Computed values

SrCa2S3 [P-3m1]
functional: MACE-MPA-0+D3(BJ) (machine-learned potential)
volume of the unit cell: 143.4 Å³
number of atoms in the cell: 6

Hf2CN [P4/mmm]
functional: r2SCAN meta-GGA
volume of the unit cell (4 atoms): 48.12 Å³

ordered Rb0.5Na0.5PbBi [No. 156]
functional: HSE06 hybrid DFT
volume of the unit cell (6 atoms): 231.2 Å³

zirconium nickel germanide (ZrNi3Ge2) [No. 194]
functional: r2SCAN meta-GGA
volume of the unit cell: 165.2 Å³
number of formula units Z: 2
volume per atom: 13.76 Å³

Co-Ni-Cu compound Co2Ni3Cu [No. 8]
functional: EAM (force field)
volume of the unit cell (Z = 2): 134.2 Å³
volume per atom: 11.18 Å³

Ba-Mg-Ag-Au compound BaMgAg2Au [No. 44]
functional: r2SCAN meta-GGA
volume of the unit cell: 248.9 Å³
number of atoms in the cell: 10

NaAgTeI6 [No. 146]
functional: PET-OMat-S+D3(BJ) (machine-learned potential)
volume of the unit cell (hexagonal axes): 967.3 Å³
number of atoms in the cell: 27

titanium niobium germanide (TiNb2Ge) [No. 63]
functional: DFT (PBEsol)
volume of the unit cell: 260.4 Å³
number of atoms in the cell: 16

cesium barium niobium oxide (Cs2BaNb2O7) [No. 12]
functional: r2SCAN meta-GGA
volume of the unit cell (Z = 2): 400.8 Å³
volume per atom: 16.70 Å³

NiMnGe2O6 [R-3]
functional: r²SCAN+U
volume of the unit cell (hexagonal axes, 60 atoms): 603.0 Å³
volume per atom: 10.05 Å³

Mg-Pd-Ag compound Mg4Pd5Ag [No. 123]
functional: r2SCAN meta-GGA
volume of the unit cell: 157.4 Å³
number of formula units Z: 1

Sn2N2BrI [No. 25]
functional: HSE06+D3(BJ)
volume of the unit cell: 130.0 Å³
number of formula units Z: 1